Simulation summary

According to r2SCAN+rVV10, glassy In$_{10}$S$_{71}$Se$_{19}$ (remark: a learned potential made the glass) has a mass density of 2.94 g/cm^3.

At the r2SCAN level, D03 Ni$_{3}$Sb (remark: elastically unstable) shows a ρ of 9.81 g/cm^3.

According to r2SCAN, ZnMn$_{5}$N$_{2}$ [Cmmm] has a ρ of 6.39 g/cm^3, a formation energy ΔE$_{cp}$ relative to the most competing phases of 10 meV atom⁻¹, an atomisation energy per atom of 3.81 eV/atom and a DOS(E$_{F}$) of 0.46 per eV per atom.

According to r2SCAN, GaY$_{4}$N$_{5}$ [Pmn2$_{1}$] has a ρ of 5.83 g/cm^3, a formation energy ΔE$_{cp}$ relative to the most competing phases of 54 meV atom⁻¹ and an atomisation energy per atom of 5.97 eV/atom.

At the r2SCAN+U level, Ti$_{4}$Cu$_{3}$Li$_{2}$Na$_{3}$O$_{12}$ [P$\bar{6}$2m] shows a ρ of 4.21 g/cm^3 and a formation energy ΔE$_{cp}$ relative to the most competing phases of 8 meV atom⁻¹.

When Gd2Si2O7 (type E (orthorhombic), Pna21) is measured, the density is 5.38 g/cm³ (powder, 293 K, pycnometer). According to r2SCAN, Gd2Si2O7 [C2/m] has a ρ of 5.41 g/cm^3, a formation energy ΔE$_{cp}$ relative to the most competing phases of 9 meV atom⁻¹ and an atomisation energy per atom of 6.82 eV/atom.

According to r2SCAN+U, CrMnBO$_{4}$ [Pnma] has a ρ of 4.44 g/cm^3 and a formation energy ΔE$_{cp}$ relative to the most competing phases of 11 meV atom⁻¹.

At the r2SCAN+rVV10 level, Pb$_{3}$O$_{2}$ [P4/nmm] shows a ρ of 9.87 g/cm^3, a formation energy ΔE$_{cp}$ relative to the most competing phases of 15 meV atom⁻¹, an atomisation energy per atom of 4.00 eV/atom and a DOS(E$_{F}$) of 0.11 per eV per atom.

According to r2SCAN+U+rVV10, Fe$_{2}$OCl$_{4}$ [P2$_{1}$/m] has a ρ of 3.22 g/cm^3.

According to r2SCAN, KH$_{2}$C$_{10}$O$_{8}$S$_{4}$ [P$\bar{1}$] has a ρ of 2.00 g/cm^3.

According to r2SCAN+rVV10, CrCu$_{2}$Se$_{4}$ [P$\bar{4}$2m] has a ρ of 5.27 g/cm^3, a formation energy ΔE$_{cp}$ relative to the most competing phases of 152 meV atom⁻¹ and an atomisation energy per atom of 3.55 eV/atom.

According to r2SCAN, SrCs$_{2}$ClI$_{3}$ [Immm] has a ρ of 3.590 g/cm^3, an average nearest-neighbor distance of 3.292 Å, an a-axis length of 5.637 Å, a b lattice parameter of 6.365 Å, a unit-cell parameter c of 19.84 Å and an average Sr-site bond length (2 nearest neighbors) of 2.818 Å.

According to r2SCAN, Rb2Ba3Ta2W2O15 [P-3m1] has a ρ of 7.74 g/cm^3 and an atomisation energy per atom of 6.30 eV/atom.

According to r2SCAN, Au$_{2}$Cu$_{2}$Si [Fmm2] has a ρ of 11.8 g/cm^3.

As measured, unstrained Pd (Fm-3m) has a density of 12.02 g/cm³ (at STP). At the r2SCAN level, palladium [Fm$\bar{3}$m] ((110) in-plane biaxial strain of -0.8%) shows a ρ of 11.90 g/cm^3, an average nearest-neighbor distance of 2.742 Å, a shortest Pd nearest-neighbour distance of 2.742 Å, a maximum first-shell bond length around palladium of 2.793 Å and a relative change in the (110) interplanar spacing of 1.035 %.

At the r2SCAN+rVV10 level, Sn$_{4}$GaSb$_{5}$ [R3m] shows a ρ of 5.10 g/cm^3.

According to r2SCAN+rVV10, glassy Si$_{0.51}$B$_{0.25}$Zr$_{0.17}$Ca$_{0.07}$O$_{1.182}$N$_{0.415}$ (remark: a learned potential made the glass) has a mass density of 2.955 g/cm^3, a tensile modulus of 84.367 GPa, an avg. CN of cations of 4.117, an average bond length of 1.791 Å and a per-atom formation energy of -2.466 eV/atom.

At the r2SCAN level, Ag$_{6}$InO$_{11}$N [Fmm2] shows a ρ of 6.53 g/cm^3.

At the a learned potential level, glassy 34.3Al$_{2}$O$_{3}$-57.1SiO$_{2}$-8.6La$_{2}$O$_{3}$ (mol%) shows a mass density of 3.084 g/cm^3, a number of atoms per unit volume of 73.686 atoms/nm³ and a cation coordination number (average) of 4.509.

At the r2SCAN level, Al$_{5}$CsS$_{8}$ [I$\bar{4}$m2] shows a ρ of 2.72 g/cm^3, a formation energy ΔE$_{cp}$ relative to the most competing phases of 14 meV atom⁻¹ and an atomisation energy per atom of 4.36 eV/atom.

Measurements on AlCu (η, C2/m) find a density of 5.31 g/cm³. According to r2SCAN, AlCu [Pm$\bar{3}$m] has a ρ of 5.82 g/cm^3, a formation energy ΔE$_{cp}$ relative to the most competing phases of 69 meV atom⁻¹, an atomisation energy per atom of 3.91 eV/atom and a DOS(E$_{F}$) of 0.26 per eV per atom.

At the r2SCAN+rVV10 level, glassy Sb$_{16}$Ge$_{14}$Se$_{53}$Te$_{17}$ (remark: a learned potential made the glass) shows a mass density of 4.88 g/cm^3.

According to r2SCAN, Mn2NiGa [P4/nmm] has a ρ of 7.52 g/cm^3, a formation energy ΔE$_{cp}$ relative to the most competing phases of 52 meV atom⁻¹, an atomisation energy per atom of 3.73 eV/atom and a DOS(E$_{F}$) of 0.37 per eV per atom.

At the r2SCAN level, LiWO3 [P-1] shows a ρ of 7.44 g/cm^3, a formation energy ΔE$_{cp}$ relative to the most competing phases of 51 meV atom⁻¹ and an atomisation energy per atom of 5.89 eV/atom.

At the r2SCAN level, IrLaB [Cmce] shows a ρ of 9.92 g/cm^3.

At the r2SCAN+rVV10 level, glassy 53.6Ta$_{2}$O$_{5}$-20Nb$_{2}$O$_{5}$-18.2ZrO$_{2}$-8.2Ga$_{2}$O$_{3}$ (mol%) (remark: a learned potential made the glass) shows a mass density of 6.37 g/cm^3.

At the r2SCAN level, Pd$_{3}$Ni$_{3}$Mo$_{2}$W [Ama2] shows a ρ of 11.90 g/cm^3, a formation energy ΔE$_{cp}$ relative to the most competing phases of 58 meV atom⁻¹, an atomisation energy per atom of 5.07 eV/atom and a DOS(E$_{F}$) of 0.48 per eV per atom.

According to r2SCAN+rVV10, glassy As$_{49}$Ge$_{19}$S$_{32}$ (remark: a learned potential made the glass) has a mass density of 3.943 g/cm^3, a tensile modulus of 25.9 GPa, a CN_avg of 2.87, an average bond length of 2.385 Å and a per-atom formation energy of -0.0454 eV/atom.

At the HSE06+D3 level, germanium tetrahydride [I$\bar{4}$3m] shows a ρ of 1.620 g/cm^3 and an average nearest-neighbor distance of 1.523 Å.

At the a learned potential level, glassy Si$_{0.4}$La$_{0.33}$Sc$_{0.27}$O$_{1.195}$N$_{0.337}$ shows a mass density of 4.423 g/cm^3, a number of atoms per unit volume of 72.456 atoms/nm³ and a cation coordination number (average) of 5.578.

At the r2SCAN level, Be$_{2}$MgSeS$_{2}$ [Cc] shows a ρ of 2.871 g/cm^3, an average nearest-neighbor distance of 2.180 Å, an a-axis length of 6.335 Å, a b lattice parameter of 11.23 Å, a unit-cell parameter c of 6.356 Å and a β angle of the conventional unit cell of 108.4 °.

According to r2SCAN0, ZrHf$_{7}$O$_{16}$ [Fm$\bar{3}$m] has a ρ of 10.35 g/cm^3 and a formation energy ΔE$_{cp}$ relative to the most competing phases of 67 meV atom⁻¹.